{"formula": "Ca2GeS4", "sg": "Pnma", "xc": "r2SCAN + SOC", "r2SCAN-calculated gap including spin-orbit effects [eV]": 2.97}
{"formula": "tetragonal SrMnAsF", "sg": "P4/nmm", "case": "(102) surface plane, outermost layer MnF, subsurface As", "xc": "DFT (r2SCAN)", "surface energy σ [J/m²]": 0.68}
{"formula": "tetragonal Sc5NiPd4", "sg": "P4/mmm", "case": "(001) surface plane, outermost layer Pd, subsurface Sc, Pd, Sc, Pd, Sc and Ni and, on the other side, outermost layer Sc, subsurface Pd, Sc and Ni", "xc": "DFT (r2SCAN)", "mean surface energy γ [J/m²]": 1.73, "mean tensile surface stress τ (in-plane average) [N/m]": 0.9}
{"formula": "Hf2Zr2Se4STe3", "sg": "Pm", "xc": "optPBE-vdW", "theoretical E_gap [eV]": 0.00}
{"formula": "cubic TiFe4Rh", "sg": "F-43m", "xc": "DFT (r2SCAN)", "ratio of absorption cross-section to particle volume for a small sphere suspended in water at wavelengths of 400 to 700 nm [μm²/μm³]": 13, "ratio of absorption cross-section to particle volume for a small sphere suspended in water at wavelengths of 700 to 1350 nm [μm²/μm³]": 3.4}
{"formula": "monoclinic SrCa3Sn4O12", "sg": "Pm", "xc": "DFT (r2SCAN)", "theoretical electronic band gap Eg in the nonpolar reference state [eV]": 2.75}
{"formula": "orthorhombic K5TcO4Cl2", "sg": "Amm2", "xc": "DFT (r2SCAN)", "net magnetic moment μ [μ_B/atom]": 0.00}
{"formula": "monoclinic Y4AsPSe2", "sg": "P2/m", "xc": "DFT (r2SCAN)", "Drude plasma frequency [eV]": 4.40, "RMS Fermi velocity [×10⁵ m/s]": 7.20, "resistivity–mean free path product (ρλ) [×10⁻¹⁶ Ω m²]": 19.1, "plasma frequency along the direction where it is lowest [eV]": 3.90, "max. plasma freq. [eV]": 4.66, "ρλ along the most favorable axis [×10⁻¹⁶ Ω m²]": 17.2}
{"formula": "hexagonal TlBa3N3", "sg": "P6_3/m", "xc": "DFT (r2SCAN)", "net magnetic moment μ [μ_B/atom]": 0.00}
{"formula": "columbite manganese(II) niobate", "expt.": "static permittivity 20.9 (ceramic, at 6.8 GHz)", "xc": "r2SCAN+U and HSE06", "static k value": 22.7}
{"formula": "cubic Cs2Ba2(CO3)3", "sg": "I2_13", "xc": "DFT (r2SCAN)", "remark": "signs depend on the cell's orientation", "piezoelectric modulus d14 [pC/N]": 1.3}
{"formula": "cubic Mg3Al2Si3O12", "sg": "Ia-3d", "expt.": "C44 90 GPa (pyrope, garnet, single crystal, 298 K)", "xc": "hybrid DFT (HSE06)", "elastic tensor component C33 [GPa]": 295, "elastic tensor component C44 [GPa]": 88.8, "elastic tensor component C66 [GPa]": 88.8}